* Ir3Te4Se2 (C2/m): DFT-r2SCAN mean atomic volume 22.6 Å3/atom